Computed values

r2SCAN predicts that tetragonal Y2InH [P4/nmm, No. 129] (remark: the magnetic order is undecided) has a total magnetic moment per formula unit of 0.30 μB.
r2SCAN gives tetragonal BaSr2In2 [P4/mbm, No. 127] a net magnetic moment of 0.64 μB per formula unit.
optPBE-vdW gives tetragonal Ir3Co4Pt [P4mm, No. 99] (remark: another spin order may be lower) a net moment per formula unit of 6.37 μB.
r2SCAN predicts that NaBaHgSb [P4/nmm] has a magnetic moment of 0.00 μB per formula unit.
r2SCAN+rVV10 gives orthorhombic Th2RuSnGe2 [Imm2, No. 44] a magnetic moment per formula unit of 0.00 μB.
PBEsol predicts that monoclinic Mn4Bi3 [C2/m, No. 12] (remark: another spin order may be lower) has a total spin moment of 11.55 μB/formula unit.
r2SCAN+rVV10 predicts that CaAl2Si2-type BaCd2As2 has a total magnetic moment of 0.00 μB per formula unit.
r2SCAN gives tetragonal CALYO (CaYAlO4) [I4mm, No. 107] a magnetic moment of 0.00 μB per formula unit.
r2SCAN+rVV10 gives orthorhombic KOH·2H2O [Pmm2, No. 25] a net magnetic moment of 0.00 μB per formula unit.
r2SCAN+rVV10 predicts that Pa2O2Cl5 [Cmmm] has a net magnetic moment of 0.00 μB/formula unit.
BEEF-vdW gives rhombohedral NdHgPO [R-3m, No. 166] (remark: another spin order may be lower) a total spin moment per formula unit of 3.05 μB.
r2SCAN predicts that triclinic Ge9O16 [P1, No. 1] has a magnetic moment per formula unit of 0.00 μB.
PBEsol gives tetragonal Zr6TiV3Ag2 [I4mm, No. 107] (remark: doubtful) a net magnetic moment of 0.41 μB/formula unit.
r2SCAN gives monoclinic V5IrSi2 [Pm, No. 6] a magnetic moment of 0.00 μB/formula unit.
PBEsol+U gives tetragonal La2Cr2O3Se2 [I4/mmm, No. 139] (remark: not the ground state) a magnetic moment per formula unit of 8.00 μB.
r2SCAN gives tetragonal manganese distannide (MnSn2) [I4/mcm, No. 140] (remark: other calculations of this phase find no net moment) a net magnetisation of 2.59 μB per formula unit.
PBEsol gives tetragonal UCo5Si3 [P4/mmm, No. 123] (remark: doubtful; another spin order may be lower) a magnetic moment of 1.47 μB per formula unit.
r2SCAN gives tetragonal V8CoAl [P4/mmm, No. 123] a magnetic moment of 0.00 μB/formula unit.
r2SCAN+rVV10 gives B4O3N2 [P1] a net magnetic moment of 0.00 μB per formula unit.
r2SCAN gives CaSb2VO6 [R3] (remark: another spin order may be lower) a total magnetic moment of 1.0 μB/formula unit.
rev-vdW-DF2 gives orthorhombic La(CN2)F [Cmcm, No. 63] a total spin moment of 0.00 μB/formula unit.
r2SCAN+rVV10 gives tetragonal Rb2(O2)2Cl [P4_2/mnm, No. 136] a net moment per formula unit of 3.00 μB.
r2SCAN gives triclinic Hf14ZrWO32 [P1, No. 1] (remark: the magnetic order is undecided) a magnetic moment per formula unit of 2.00 μB.
r2SCAN+U predicts that triclinic BiCoO(AsO4) [P-1, No. 2] has a net magnetisation of 0.00 μB per formula unit.
r2SCAN predicts that tetragonal Mn5Pd4Ga3 [P4/mmm, No. 123] has a net moment per formula unit of 2.03 μB.
r2SCAN+U gives monoclinic Ti2Si2O7 [C2/m, No. 12] a total magnetic moment of 0.00 μB/formula unit.
r2SCAN predicts that tetragonal SrAg2O4 [P4_2/mmc, No. 131] has a net magnetisation of 0.00 μB per formula unit.
r2SCAN predicts that tetragonal Fe7Pd [I4/mmm, No. 139] (remark: another spin order may be lower) has a total spin moment of 19.84 μB/formula unit.
r2SCAN+U gives LiFeF4 [P3121] (remark: the magnetic order is undecided) a net magnetic moment of 5.00 μB per formula unit.
r2SCAN predicts that Li4VO4F [P21] has a total spin moment of 0.00 μB per formula unit.
r2SCAN gives pyrite-type manganese diselenide a magnetic moment per formula unit of 0.00 μB.
r2SCANh gives tetragonal CaCd7Be8O16 [I-4, No. 82] a net moment of 0.00 μB/formula unit.